SevenNet-l3i5 (machine-learned potential) run on Li3Ag3H5Br (P3m1, #156) (remark: doubtful: it relaxed to a cell whose proportions differ from the given one's by over 8%) finished: cell volume (12 atoms) = 146.6 Å³, volume per atom = 12.21 Å³